When GdAlO2 [P-3] is calculated with DFT (r2SCAN), the unit cell volume is 608.2 Å³ and the number of atoms in the cell is 48.
When KLi2MnF6 [R-3] is calculated with r²SCAN+U, the volume of the unit cell (hexagonal axes) is 730.2 Å³ and the number of formula units Z is 6.